Simulation summary

K3TmNb2O8 [P-3m1] was studied in r2SCAN, where its electron density of states mass equals 1.9 m_e, its effective density of conduction states at 300 K equals 6.5e+19 per cm³, its distance to the next conduction band equals 0.00 eV, its hole mass equals 3.9 m_e, its hole density of states mass equals 9.0 m_e and its effective density of valence states at 300 K equals 6.7e+20 per cm³.
La4Cu2N [C2/m, #12] was studied in r2SCAN, where its resistivity times mean free path along worst axis equals 27.6 ×10⁻¹⁶ Ω m² and its spin polarisation of current equals 14 %.
The point defect V_{Se} in LaCuOSe [P4/nmm, #129] (in the growth that favours it most) was studied in r2SCAN with HSE06 band edges (remark: further charges may be stable), where its formation energy with Fermi level at valence band top (charge +2) equals 1.15 eV, its formation energy with Fermi level at valence band top (charge 0) equals 2.06 eV, its formation energy with Fermi level at valence band top (charge -1) equals 4.24 eV and its formation energy with Fermi level at valence band top (charge -2) equals 6.42 eV.
Within PBEsol, KTe [Pbam, #55] (-2.4% biaxial strain in the (001) plane, other dimensions held) is found to have a calculated smallest direct gap of 0.959 eV.
Sc3BiSeS [Pmmm, #47] (1 + 1 superlattice) was studied in SevenNet-l3i5 (machine-learned potential), where its volume equals 21.7 Å³ per atom.
Within r2SCAN, La6Rh3Au [P21/m, #11] is found to have a volume of 29.7 Å³ per atom.
Within r2SCAN, Cm3Si2S8I [C2/c, #15] is found to have an electrons per atom (filled shells, Cm 6d) of 1.8, an electrons per atom (filled shells, Cm 5f) of 7.1, a band centre from the valence band top (filled shells, Cm 5f) of -2.67 eV, an electrons per atom (filled shells, Si 3p) of 2.2, an electrons per atom (filled shells, S 3p) of 4.6 and a band centre from the valence band top (filled shells, S 3p) of -2.34 eV.
SrRhN [P42/mmc, #131] was studied in r2SCAN, where its electrons per atom (filled shells, Rh 4d) equals 8.0, its band centre from the Fermi level (filled shells, Rh 4d) equals -2.32 eV, its electrons per atom (filled shells, N 2p) equals 4.2 and its band centre from the Fermi level (filled shells, N 2p) equals -4.09 eV.
Within PET-OMat-S (machine-learned potential), Ca2La2Ru [P4/mmm, #123] is found to have a lowest optical phonon at the zone centre (negative if imaginary) of -41.74 cm⁻¹.
Within r2SCAN, Ag9GaSe6 [P213, #198] is found to have a formation energy of -0.24 eV per atom. Measurements on Ag9GaSe6 (phase not stated) find a formation enthalpy of -413.1 kJ/mol (298 K, EMF).
Within r2SCAN+SOC, the Zr3NbBi(100) surface [C2/m, #12] (10.9 Å film) is found to have a work function of 3.52 eV.
K2CuVS4 [Fddd, #70] was studied in r2SCAN+rVV10, where its bulk over shear modulus equals 1.98, its longitudinal sound speed equals 4.00 km/s, its transverse sound speed equals 2.20 km/s, its mean sound speed equals 2.45 km/s, its Debye temperature equals 253 K and its minimum lattice thermal conductivity equals 0.56 W/(m K).